| compound | symmetry | case | functional | remark | result |
|---|---|---|---|---|---|
| Ac2HgF8 | C2/m | - | r²SCAN | - | electrons per atom (filled shells, Hg 5d) 9.9; band centre from the valence band top (filled shells, Hg 5d) -3.36 eV; electrons per atom (filled shells, Ac 6d) 0.8; band centre from the valence band top (filled shells, Ac 6d) -2.51 eV; electrons per atom (filled shells, Ac 5f) 0.4; band centre from the valence band top (filled shells, Ac 5f) -2.14 eV |
| ZnTlF6 | P-1 | - | rVV10 | doubtful: it relaxed to a cell whose proportions differ from the given one's by over 8% | volume 13.7 Å³/atom |
| InGa2N2As | P3m1 | - | PET-OMat-S (machine-learned potential) | - | lowest optical phonon at the zone centre (negative if imaginary) 56.85 cm⁻¹ |
| La2AuCu | Fm-3m | - | HSE | - | volume 26.2 Å³/atom |
| SrCuSn | P63/mmc | - | HSE | - | volume 27.7 Å³/atom |
| InSiSe3 | R-3 | V_Se^{0} defect, at the Se-rich extreme | HSE06+D3 | - | formation energy 2.64 eV |
| Ba2Sc2Se5 | Cmc21 | - | r²SCAN | - | magnetic moment 0.00 μB/atom |
| K2CuNbS4 | Fddd | - | HSEsol | - | calculated least direct gap 3.21 eV |